Calculated properties

Within r²SCAN+rVV10, Pu3ScNa4Se8 (R-3m) is found to have a nearest-neighbour Sc–Se distance of 2.77 Å, a nearest-neighbour Pu–Se distance of 2.90 Å and a nearest-neighbour Na–Se distance of 2.98 Å.

Within r2SCAN meta-GGA, Cu2Ni12Si7 (P-6) is found to have an imaginary part of the dielectric constant due to interband transitions at 0.5 eV of 39, an imaginary part of the dielectric constant due to interband transitions at 0.75 eV of 34, an imaginary part of the dielectric constant due to interband transitions at 1 eV of 26, an imaginary part of the dielectric constant due to interband transitions at 1.25 eV of 24, an imaginary part of the dielectric constant due to interband transitions at 1.5 eV of 23 and an imaginary part of the dielectric constant due to interband transitions at 2 eV of 17.

Electrons as charge carriers in BaSiN2 (Cmce) was studied in r²SCAN + spin-orbit coupling, where its maximum S²σ/τ at 300 K equals 21 ×10¹⁰ W/(m K² s), its maximum S²σ/τ at 600 K equals 46 ×10¹⁰ W/(m K² s) and its maximum S²σ/τ at 900 K equals 61 ×10¹⁰ W/(m K² s).

CuAg2SnTe4 (I-42m) was studied in MACE-MPA-0 (machine-learned potential), where its V/N equals 31.9 Å³ per atom.